Simulation summary

trigonal MgVTeO6 (P-31c) was studied in r2SCAN shifted to the HSE06 gap, where its real part of the refractive index at 589 nm with the electric field perpendicular to c equals 2.32 and its refractive index nc at 589 nm equals 1.93. Within r2SCAN+rVV10, monoclinic lead platinum bromide (PbPtBr6) (C2/c) is found to have a conduction-band effective mass along b of 1.1 m_e, a me* at 5° from the ab-plane normal of 1.1 m_e and an electron effective mass me* at 5° from a of 3.8 m_e. Within r2SCAN with HSE06 band edges, V_{Se} in orthorhombic cobalt phosphoselenide (Pbca) is found to have a ZPL of the conduction-band-to-defect transition (initial charge state +1) of 0.83 eV, a relaxation energy E_rel (electron capture, initial charge +1) of 0.24 eV, an average phonon energy for electron capture in charge state +1 of 16 meV, a lower bound on the Huang–Rhys factor S for electron capture in charge state +1 of 14.9, a classical energy barrier to non-radiative electron capture by the defect in charge state +1 of 0.35 eV and an emission peak energy for radiative electron capture in charge state +1 of 0.59 eV. orthorhombic Zr-Ta-Co compound ZrTaCo2 (Amm2) was studied in r²SCAN, where its Re εr at 633 nm wavelength equals 4.0 and its imaginary part of the dielectric function at 633 nm equals 27. In the lab, La2O3 (P-3m1) shows a surface electron affinity of 1.9 eV. Within r²SCAN, a (111)-oriented cubic lanthanum oxide surface (Ia-3) (3 O termination above 3 O and 3 O, from the bulk band edges) is found to have a surface electron affinity χ of 1.38 eV. cubic Mn-Pd-Au-Al compound MnPdAuAl (F-43m) was studied in r²SCAN, where its Re εr at 633 nm wavelength equals -9.5 and its imaginary part of the dielectric function at 633 nm equals 4.6. Within r2SCAN+rVV10, GeSb3Te6 (P21/m) is found to have a Ge 4s PDOS at EF (states/eV/Ge atom) of 0.12, a Ge 4p PDOS at EF (states/eV/Ge atom) of 0.086, a Sb 5s PDOS at EF (states/eV/Sb atom) of 0.11, a Sb 5p PDOS at EF (states/eV/Sb atom) of 0.056, a Te 5s PDOS at EF (states/eV/Te atom) of 0.006 and a Te 5p PDOS at EF (states/eV/Te atom) of 0.43. Within r²SCAN, a neutral N vacancy in Ti8In4CN3 (P-3m1) (N-rich) is found to have a ΔEf of 4.60 eV. Within r2SCAN+rVV10, C10H15N3OS (P-1) is found to have a second-order elastic constant C11 of 23.1 GPa, a second-order elastic constant C12 of 8.1 GPa, a second-order elastic constant C13 of 9.5 GPa, a second-order elastic constant C22 of 24.2 GPa, a second-order elastic constant C23 of 10.2 GPa and a second-order elastic constant C33 of 19.6 GPa. monoclinic Cs2S2O3 (P21/c) was studied in r²SCAN, where its per-atom electron population of the occupied Cs(5p) states equals 6.0, its cesium 5p band centre (filled states only, valence band top at zero) equals -7.20 eV, its per-atom electron population of the occupied S(3p) states equals 3.0, its sulfur 3p band centre (filled states only, valence band top at zero) equals -2.09 eV, its per-atom electron population of the occupied O(2p) states equals 4.9 and its oxygen 2p band centre (filled states only, valence band top at zero) equals -3.40 eV. In2Al5As4P3 (R3m) was studied in r²SCAN, where its atomic volume equals 23.3 Å^3/atom. orthorhombic strontium magnesium bismuth antimonide (Sr2MgBiSb) (Cmc21) was studied in r2SCAN+rVV10, where its band gap pressure coefficient equals -85.9 meV/GPa, its calculated volume deformation potential of the band gap aV equals 2.73 eV, its calculated direct band gap deformation potential ∂Eg,dir/∂ln V equals 3.03 eV and its bulk modulus equals 31.7 GPa.